At the DFT (PBE) level, Hg3O2Cl2 (P21/c) shows a unit-cell volume of 293.4 Å³, a number of atoms in the cell of 14 and a volume per atom of 20.96 Å³. At the r2SCAN meta-GGA level, Ac2B15 (R-3m) shows a unit-cell volume (hexagonal axes, 102 atoms) of 1109 Å³ and a volume per atom of 10.87 Å³. According to r2SCAN meta-GGA, PdY2La (Pnma) has a unit-cell volume (16 atoms) of 478.9 Å³ and a volume per atom of 29.93 Å³. According to rVV10, C8H12S4 (P-1) has a unit-cell volume of 261.4 Å³, a number of atoms in the cell of 24 and a volume per atom of 10.89 Å³. According to HSE06+D3, Zr2HfSe6 (P-31c) has a unit-cell volume (Z = 2) of 464.6 Å³. At the r2SCAN+U level, CrFeTlF6 (Cc) shows a unit-cell volume (Z = 4) of 599.8 Å³. According to r2SCAN meta-GGA, chalcopyrite CdSnP2 (I-42d) has a unit-cell volume (16 atoms) of 407.7 Å³. At the DFT (PBEsol) level, Na2CdGeS4 (Pmn21) shows a unit-cell volume of 399.6 Å³ and a number of atoms in the cell of 16. According to r2SCAN meta-GGA, manganous sulfide (R-3m) has a unit-cell volume (hexagonal axes) of 103.3 Å³ and a number of formula units Z of 3. According to PET-OMat-S (machine-learned potential), Hf2V (C2/m) has a unit-cell volume (12 atoms) of 232.9 Å³ and a volume per atom of 19.41 Å³. At the PET-OMat-S (machine-learned potential) level, InLi2Y2 (P4/mbm) shows a unit-cell volume (10 atoms) of 237.3 Å³. At the r2SCAN meta-GGA level, WCrF6 (R-3) shows a unit-cell volume (hexagonal axes, 24 atoms) of 304.3 Å³.